Calculated properties

crystal  space group  case  functional  remark  result
La2Pd2PBiO2  P4mm  at 2.5 GPa  PET-OMAD-S (machine-learned potential)  without LO-TO splitting  top zone-centre optical mode 350 cm^-1
Cl8CrTl2U  #2  -  r2SCAN+U+rVV10  -  net magnetization 0.20 T
Be2Hg3Se4Te  #44  -  DFT-r2SCAN  -  volume per atom 25 A^3/atom
Co8InSc3  #156  -  r2SCAN with spin–orbit coupling  -  magneto-crystalline anisotropy energy density K_MCA 1.00 MJ/m³; magnetocrystalline energy 0.13 meV per magnetic atom; anisotropy field Ba 3.2 T; magnetic hardness parameter 1.43; upper limit of the energy product 122 kJ/m³; spin magnetization 0.78 T
Sc3Ir7Si4  C2/m  -  DFT-r2SCAN  -  volume-normalised absorption cross-section of a small spherical particle in water over 400–700 nm 13 μm²/μm³; volume-normalised absorption cross-section of a small spherical particle in water over 700–1350 nm 4.4 μm²/μm³
C18H22N4O8  #2  -  r2SCAN+rVV10  -  incompressibility 18 GPa
CoLa3O6S3W  #176  La-site vacancy (V_La)  r2SCAN with HSE06 band edges  further charges may be stable  PL FWHM (300 K, electron capture, initial charge -2) 0.36 eV
A15 PdV3  #223  -  DFT-r2SCAN  -  Re εr at 633 nm wavelength -11; ε2 at 633 nm 36
Y2CI2  -  sheet  HISS  -  calculated largest Eg near the Fermi energy 1.546 eV; calculated E_LUMO − E_HOMO 1.546 eV
Hg3CdSSe3  R3m  -  SevenNet-l3i5 (machine-learned potential)  -  formation enthalpy -0.1 eV per atom
Mg2B2O5  P-1  Pm on Mg's site, site 2i at 0.23 0.21 0.35  r2SCAN with HSE06 band edges  -  ZPL for capture of a valence-band hole (initial charge state 0) 5.48 eV; relaxation energy for hole capture in charge state 0 1.75 eV; ⟨ħω⟩ (h⁺ capture, initial q = 0) 98 meV; Huang–Rhys factor S (lower bound, hole capture, q = 0) 17.9; crossing-point barrier for nonradiative multiphonon hole capture by the center in charge state 0 1.99 eV; peak photon energy emitted if hole capture by the 0 charge state is radiative 3.73 eV
white tin (Sn)  -  -  PET-OMAD-S (machine-learned potential)  -  lowest zone-center optical phonon frequency (negative if imaginary) 40.59 cm^-1